Simulation summary

Q: What does r2SCAN+U give for CaCoTeO₆ (Cc, No. 9)?
A: The abs(m_spin) on Co (SOC) is 0.91 μ_B and the total spin mag. moment incl. SO coupling is 1.00 μB per formula unit.

Task: estimate the r²SCAN result for Hf₂VCr₃ (R3̄m, No. 166).
Answer: abs(m_spin) on V (SOC) 0.68 μ_B

Task: estimate the r2SCAN+rVV10 result for Cu₂MnSnTe₂Se₂ (C2, No. 5).
Answer: abs(m_spin) on Mn (SOC) 4.22 μ_B

Task: estimate the r²SCAN result for ScCmO₄ (P4/mmm, No. 123).
Answer: absolute local spin moment on curium including SOC 5.21 μ_B, abs(m_spin) on O (SOC) 0.21 μ_B and total spin mag. moment incl. SO coupling 4.85 μB per formula unit

Task: estimate the r2SCAN+U result for Sr₃Fe₃TaSi₂O₁₄ (P321, No. 150).
Answer: abs(m_spin) on Fe (SOC) 3.82 μ_B and total spin mag. moment incl. SO coupling 5.00 μB per formula unit

Q: What does r2SCAN+rVV10 give for TlCrP₂Se₇ (C2, No. 5)?
A: The abs(m_spin) on Cr (SOC) is 2.84 μ_B.

Q: What does r2SCAN+U give for K₃FeTe₂O₉ (P3̄m1, No. 164)?
A: The abs(m_spin) on Fe (SOC) is 4.02 μ_B.

Task: estimate the r²SCAN result for Ba₈In₂Bi (C2/m, No. 12).
Answer: abs(m_spin) on Ba (SOC) 0.11 μ_B and total spin mag. moment incl. SO coupling 2.92 μB per formula unit

Task: estimate the r²SCAN result for Cr₃TaS₈ (R3̄m, No. 166).
Answer: abs(m_spin) on Cr (SOC) 2.55 μ_B, abs(m_spin) on S (SOC) 0.15 μ_B and total spin mag. moment incl. SO coupling 7.13 μB per formula unit

Task: estimate the r²SCAN result for FePt₂Au (R3̄m, No. 166).
Answer: abs(m_spin) on Fe (SOC) 3.29 μ_B and abs(m_spin) on Pt (SOC) 0.31 μ_B

Q: What does r2SCAN+U+rVV10 give for RbTiSn2Cl8 (P-1)?
A: The abs(m_spin) on Ti (SOC) is 0.81 μ_B and the total spin mag. moment incl. SO coupling is 1.00 μB per formula unit.

Task: estimate the r²SCAN result for Pb₂ZnNpO₈ (Cmmm, No. 65).
Answer: abs(m_spin) on Np (SOC) 0.94 μ_B

Task: estimate the r2SCAN+rVV10 result for CsYbGaTe₃ (Cmcm, No. 63).
Answer: abs(m_spin) on Yb (SOC) 0.15 μ_B and total spin mag. moment incl. SO coupling 0.15 μB per formula unit

Q: What does r2SCAN+rVV10 give for ReH₂Br₆ (P2₁/c, No. 14)?
A: The abs(m_spin) on Re (SOC) is 1.76 μ_B.

Task: estimate the r2SCAN+U result for CsPuTaO₆ (Imma, No. 74).
Answer: abs(m_spin) on Pu (SOC) 1.96 μ_B

Task: estimate the r²SCAN result for CoNi₂Pt₆ (Fmmm, No. 69).
Answer: abs(m_spin) on Co (SOC) 2.26 μ_B, abs(m_spin) on Ni (SOC) 1.02 μ_B, abs(m_spin) on Pt (SOC) 0.31 μ_B and total spin mag. moment incl. SO coupling 5.87 μB per formula unit

Task: estimate the r²SCAN result for Cr4PuS8 (R-3m).
Answer: abs(m_spin) on Pu (SOC) 4.14 μ_B and total spin mag. moment incl. SO coupling 9.85 μB per formula unit

Task: estimate the r²SCAN result for Gd2YIrAu2In3 (Amm2).
Answer: abs(m_spin) on Gd (SOC) 7.11 μ_B

Q: What does r2SCAN+U+rVV10 give for RbMnI₂Cl (P4/mmm, No. 123)?
A: The abs(m_spin) on Mn (SOC) is 4.40 μ_B.

Task: estimate the r2SCAN+U+rVV10 result for CsTl₂CrCl₆ (P2₁/c, No. 14).
Answer: abs(m_spin) on Cr (SOC) 2.74 μ_B and total spin mag. moment incl. SO coupling 3.00 μB per formula unit

Task: estimate the r²SCAN result for RbK₂PtO₂ (Pnnm, No. 58).
Answer: abs(m_spin) on Pt (SOC) 0.33 μ_B, abs(m_spin) on O (SOC) 0.17 μ_B and total spin mag. moment incl. SO coupling 0.82 μB per formula unit

Task: estimate the r²SCAN result for Pu₆VO₁₂ (R3̄, No. 148).
Answer: abs(m_spin) on Pu (SOC) 3.79 μ_B, abs(m_spin) on V (SOC) 1.58 μ_B and total spin mag. moment incl. SO coupling 28.11 μB per formula unit

Task: estimate the r²SCAN result for Li3Mg2OsO6 (C2/m).
Answer: abs(m_spin) on Os (SOC) 1.37 μ_B

Task: estimate the r2SCAN+rVV10 result for CsNpTiTe₅ (Pmma, No. 51).
Answer: abs(m_spin) on Np (SOC) 3.50 μ_B